formula & symmetry & method & formation energy [eV/atom] & observed \\
\hline
Cd2GeP4 & Pnma & r²SCAN & -0.15 & - \\
CuNb4Te2Se6 & No. 12 & r2SCAN+D4 & -0.81 & - \\
triclinic cupric tungstate & - & r²SCAN & -1.79 & formation enthalpy = -1105 kJ/mol (298 K) \\
ZnB2O4 & I4/m & RPA@r2SCAN & -2.21 & - \\